DFT results

- non-crystalline Cu15Ta79Ti6: r²SCAN (remark: a learned potential made the glass; some cells are partly ordered; this method failed its lab check) total thermal conductivity at 600 K 10.5 W m-1 K-1
- W0.6B0.2N0.2 glass: r²SCAN (remark: a learned potential made the glass; this method failed its lab check) total thermal conductivity at 100 K 1.63 W m-1 K-1, total thermal conductivity at 150 K 2.29 W m-1 K-1, total thermal conductivity at 200 K 2.93 W m-1 K-1, total thermal conductivity at 250 K 3.55 W m-1 K-1, total thermal conductivity at 400 K 5.40 W m-1 K-1, total thermal conductivity at 500 K 6.66 W m-1 K-1
- non-crystalline Ni0.5W0.5: r²SCAN (remark: a learned potential made the glass; this method failed its lab check) total thermal conductivity at 600 K 11.4 W m-1 K-1